Compound	Space group	System	Theory	Remark	Result
Np(PO4)F	P21/c	-	r2SCAN	-	absolute local spin moment on Np including SOC 2.46 Bohr magnetons
foordite (SnNb$_{2}$O$_{6}$)	-	-	r2SCAN+D3(BJ)-ATM	-	ε$_{∞}$ (isotropic average) 6.224; isotropically averaged refractive index n(λ → ∞) 2.495
Sc$_{2}$TaRu$_{5}$Si$_{2}$	P4/mbm	-	r2SCAN	-	Sc 3d partial density of states at the Fermi level per eV per Sc atom 0.30; Ta 5d partial density of states at the Fermi level per eV per Ta atom 0.23; Ru 4d partial density of states at the Fermi level per eV per Ru atom 0.44; Si 3p partial density of states at the Fermi level per eV per Si atom 0.19
Zn$_{2}$SnGeP$_{4}$	I$\bar{4}$	-	r2SCAN	-	hole eff. mass (ab plane) 0.42 mₑ; hole effective mass along [001] 0.40 mₑ
MgFeCl$_{5}$	C2/c	-	HSE06	-	calculated E$_{g}$ 3.0 eV
Zr$_{3}$Ni$_{3}$Sb$_{4}$	I$\bar{4}$3d	n-type carriers	r2SCAN with spin–orbit coupling	The undoped crystal's own electrons and holes change the coefficient by 10 μV/K or more up to 10¹⁹ per cm³ at 600 K and up to 10¹⁹ at 900 K, and the second set's often at heavier doping and lower temperature too. Those values hang on the gap, and on giving electrons and holes the same relaxation time. HSE06 gives these bands a gap of 0.55 eV	Seebeck coefficient at 300 K and a carrier concentration of 1e+18 cm⁻³ -458 μV/K; Seebeck coefficient at 300 K and a carrier concentration of 1e+19 cm⁻³ -264 μV/K; Seebeck coefficient at 300 K and a carrier concentration of 1e+20 cm⁻³ -99 μV/K; Seebeck coefficient at 300 K and a carrier concentration of 1e+21 cm⁻³ -29 μV/K
Na$_{6}$O$_{2}$ClBr	Cmmm	-	WC	-	calculated E$_{g}$ 2.1 eV
Rb2CeI4Cl2	C2/m, No. 12	-	r2SCAN+rVV10 shifted to the HSE06 gap	-	n$_{∞}$ 2.02; ion-clamped dielectric constant 4.10; refractive index at 589 nm 2.50; optical birefringence (λ → ∞) 0.199; double refraction for 589 nm light 0.733; direct-transition absorption onset at α = 1 × 10⁴ cm⁻¹ 2.11 eV
BaAuZnGa$_{2}$	I$\bar{4}$m2	-	PBEsol	-	ΔH$_{f}$ -0.4 eV/atom
Sb4Se3	R-3m	holes	HSE06 with spin–orbit coupling	-	Seebeck coefficient at 600 K and a carrier concentration of 1e+18 cm⁻³ 33 μV/K; Seebeck coefficient at 600 K and a carrier concentration of 1e+19 cm⁻³ 68 μV/K; Seebeck coefficient at 600 K and a carrier concentration of 1e+20 cm⁻³ 119 μV/K; Seebeck coefficient at 600 K and a carrier concentration of 1e+21 cm⁻³ 20 μV/K
ZrTi6N7	I4/mmm	Cl substituting for N (site 1 of 4), 14.3% Cl	PBEsol+DMFT	-	largest persistent d-electron local moment in the paramagnet 0.155 Bohr magnetons; max. instantaneous d moment 1.581 Bohr magnetons
CaLa2SnN	P4/mmm	neutral Sn vacancy, 30-atom cell	r2SCAN-L	-	density of states within about 0.4 eV of the Fermi energy 0.603 states/eV per atom
La$_{2}$Mg$_{15}$Al$_{2}$	R$\bar{3}$m	-	r2SCAN	-	interband imaginary permittivity ε″ at 3 eV 11; interband imaginary permittivity ε″ at 5 eV 1.9
Zr$_{2}$MoRu	Fm$\bar{3}$m	-	r2SCAN	-	volumetric mass density 8.83 g/cm³; E$_{hull}$ (compound itself excluded from the hull) 123 meV per atom; DOS at the Fermi level 0.99 per eV per atom
SrGa4Ge3	P4/mmm	-	PBEsol	-	ΔH$_{f}$ -0.1 eV/atom
Y$_{6}$BiAs$_{3}$Se$_{2}$	C2/m	-	r2SCAN+rVV10	-	bulk resistivity times mean free path along the axis where the product is largest 26.6 ×10⁻¹⁶ Ω m²
AcB12H12	P31c	-	HSE06	-	calculated E$_{g}$ (one spin channel) 6.73 eV
ScHfZn$_{4}$	Pmmm	-	r2SCAN	-	stiffness matrix element C$_{11}$ 147 GPa; stiffness matrix element C$_{12}$ 64.2 GPa; stiffness matrix element C$_{13}$ 66.5 GPa; stiffness matrix element C$_{22}$ 221 GPa; stiffness matrix element C$_{23}$ 50.2 GPa; stiffness matrix element C$_{33}$ 214 GPa
Ruddlesden-Popper SrLa$_{2}$Al$_{2}$O$_{7}$	I4/mmm	oxygen-site nitrogen, Wyckoff position 4e (0, 0, 0.3), at the chemical potential limit most favorable to the defect	r2SCAN with HSE06 band edges	further charges may be stable	charge-state +3 formation energy (E$_{F}$ at the VB maximum) -1.26 eV; charge-state 0 formation energy (E$_{F}$ at the VB maximum) 1.81 eV; charge-state -1 formation energy (E$_{F}$ at the VB maximum) 3.70 eV
HfTaAg	P4/nmm	-	optB88-vdW	-	density of states within about 0.2 eV of the Fermi energy 0.837 states/eV per atom
Sr3Cr2MoO9	P-3m1	(01-11) surface, ending in Cr2MoO6 over Sr3O3, from the bulk band edges	HSE06	-	conduction band minimum below the vacuum level 3.8 eV
Nb$_{3}$MoSe$_{2}$Te$_{6}$	P3m1	uniaxial [1$\bar{1}$00] strain of -1%	r2SCAN+rVV10	-	V/N 25 Å³ per atom
SrCu2Al9	P6/mmm	-	r2SCAN	-	density of states within about 0.4 eV of the Fermi energy 0.387 states/eV per atom
CdAu$_{5}$Ag$_{2}$	Immm	-	HSE12s	-	calculated E$_{g}$ 0.0 eV